Calculated properties

r2SCAN meta-GGA gives SrCaZnP2 (space group Cmc2_1) (T = 300 K) a frequency at 50% cumulative lattice thermal conductivity for 100 nm grains of 68 cm^-1 and a frequency at 90% cumulative lattice thermal conductivity for 100 nm grains of 152 cm^-1.